{"formula": "Ba5P2F4", "sg": "P3m1, #156", "xc": "DFT (r2SCAN)", "ΔHf [eV per atom]": -2.74}
{"formula": "La2PdCuZn4", "sg": "Amm2, #38", "xc": "hybrid DFT (HSE06)", "ΔHf [eV per atom]": -0.51}
{"formula": "CsGdBeF6", "sg": "P21/m, #11", "xc": "DFT (r2SCAN)", "ΔHf [eV per atom]": -3.85}
{"formula": "YNi3Cu2", "sg": "P6/mmm, #191", "xc": "DFT (r2SCAN)", "ΔHf [eV per atom]": -0.25}